First-principles data

Task: estimate the BEEF-vdW result for stannite silver zinc tin sulfide.
Answer: unit cell volume 386.4 Å³ and number of atoms in the cell 16

Q: What does r²SCAN give for cadmium cyanamide (CdCN2) [R-3m]?
A: The unit cell volume (hexagonal axes, Z = 3) is 159.7 Å³ and the volume per atom is 13.31 Å³.